Calculations on La3InSe2 (Immm, No. 71) with r2SCAN+rVV10 yield a lanthanum 5d density of states at the Fermi energy per eV per lanthanum atom of 0.35, a lanthanum 4f density of states at the Fermi energy per eV per lanthanum atom of 0.060, an indium 5s density of states at the Fermi energy per eV per indium atom of 0.003, an indium 5p density of states at the Fermi energy per eV per indium atom of 0.38 and a selenium 4p density of states at the Fermi energy per eV per selenium atom of 0.037.

With r2SCAN+rVV10, we obtain for Rb4Pd3Br10 (I4/mmm, No. 139) a palladium 4d density of states at the Fermi energy per eV per palladium atom of 0.45 and a bromine 4p density of states at the Fermi energy per eV per bromine atom of 0.15.